First-principles data

Task: estimate the PET-OMat-S (machine-learned potential) result for Ag₂HgSnS₂Se₂ in C2.
Answer: bulk modulus 45 GPa